Calculated properties

When PdBa₂Si (R3m) is calculated with HSE06, the theoretical electronic band gap is 0.00 eV.
When TiH₂Te₂ (C2/m) is calculated with HSE06, the theoretical electronic band gap is 0.00 eV.
When CuPbF6 (P-3) is calculated with LDA, the theoretical electronic band gap is 0.00 eV.
When normal spinel Mg2TiO4 (Fd-3m) is calculated with PBE0, the theoretical electronic band gap is 7.07 eV.
When InCuAgCl₆ (C2) is calculated with HSE06, the theoretical electronic band gap is 1.73 eV.
When CdLi₂Cl₂Br₂ (Cmmm) is calculated with HSE06, the theoretical electronic band gap is 4.38 eV.
When RuLa₄Se₂S (P2/m) is calculated with r2SCAN+rVV10, the theoretical electronic band gap is 0.00 eV.
When Ga₂TeS (P6₃mc) is calculated with G0W0 with spin-orbit coupling, the theoretical electronic band gap is 1.45 eV.
We ran AM05 on HfSc₂N₃ (P3̄m1) and found that its theoretical electronic band gap is 0.00 eV.
When FrPdTe (C2/m) is calculated with r2SCAN+rVV10, the theoretical electronic band gap is 0.00 eV.
We ran r2SCAN on CaInBr6 (Fm-3m) and found that its theoretical electronic band gap is 0.00 eV.
We ran vdW-DF3-opt1 on Cd₃MgS₂Te₂ (Cm) and found that its theoretical electronic band gap is 0.82 eV.
We ran HSE06 on PbPdF5 (C2/c) and found that its theoretical electronic band gap is 3.04 eV.
We ran HSE06 on carborundum (SiC) (P3̄m1) and found that its theoretical electronic band gap is 1.11 eV. Experiment gives SiC (phase not stated) a band gap of 3.0 eV (indirect).
We ran r2SCAN on K2Pt(NO2)4Br2 (P21/c) and found that its theoretical electronic band gap is 2.20 eV.
When ZnNi₃CuHf (R3m) is calculated with HSE03+SOC, the theoretical electronic band gap is 0.00 eV.
We ran r2SCAN on Hf2AuAl3 (Fmmm) and found that its theoretical electronic band gap is 0.00 eV.
We ran LDA on Sn₄AlAg₃La₂ (P4̄m2) and found that its theoretical electronic band gap is 0.00 eV.
When CrCdF₅ (C2/c) is calculated with HSE06, the theoretical electronic band gap is 5.11 eV.
We ran HSE06 on U₃PaRb₃S₈ (R3̄m) and found that its theoretical electronic band gap is 0.40 eV.
We ran HSE06 on Au₂NaRb₃As₂ (Pm) and found that its theoretical electronic band gap is 1.34 eV.
When HgLiFrTe₂ (I4̄m2) is calculated with HSE06, the theoretical electronic band gap is 1.40 eV.
When Mg3CdHf4Co6 (Pm) is calculated with HISS, the theoretical electronic band gap is 0.00 eV.
We ran HSE06 on Ir₄TiHf₃ (Imm2) and found that its theoretical electronic band gap is 0.00 eV.